DFT results

## ordered In0.25Al0.75N (No. 8)
r2SCAN results
Frohlich mass (hole): 2.2 m_e
Frohlich mass (electron): 0.26 m_e

## RbBC4N4 (I41/a)
r2SCAN results
remark: The slope is steeper than 3 meV/K, far beyond any that we have tested, so it's doubtful
Frohlich mass (hole): 7.3 m_e
Frohlich mass (electron): 9.9 m_e